DFT results

Boltzmann transport at a constant relaxation time (r2SCAN's bands fitted to HSE06's, with spin-orbit coupling) gives Cs4AuCl3 [Im-3m] (temperature: 600, bands: hse06, doping: 21) a thermopower at 600 K for hole doping of 10²¹ cm⁻³ within the constant scattering time approximation of 69 uV/K, a m*_cond (p = 10²¹ cm⁻³, T = 600 K) of 1.39 m₀, a Fermi surface complexity factor at a hole concentration of 10²¹ cm⁻³ and 600 K of 0.8, a maximum p-type power factor at 600 K (τ = 10 fs) of 8.7 μW/(cm K²), a best-axis power factor S²σ at optimal hole doping at 600 K for a relaxation time of 10 fs of 8.7 μW/(cm K²) and a ratio of the maximum p-type power factor along the best axis to the worst-axis power factor at the same carrier concentration and 600 K of 1.0.